Simulation summary

DFT-r2SCAN gives hexagonal Li4Ba (P63/mmc) a plasma energy of 2.70 eV, a root-mean-square Fermi velocity of 3.84 ×10⁵ m/s, a ρλ of 28.2 ×10⁻¹⁶ Ω m², a plasma frequency along the direction where it is lowest of 2.41 eV, a largest principal value of ωp of 3.21 eV and a best-axis ρλ of 23.0 ×10⁻¹⁶ Ω m².